Computed values

Cs2FeTe2 (space group Ibam) by r2SCAN+rVV10 => calculated band gap 0.99 eV
InCu$_2$Rh (space group No. 123), -1.2% uniaxial strain along [001] by DFT (r2SCAN) => calculated band gap 0.00 eV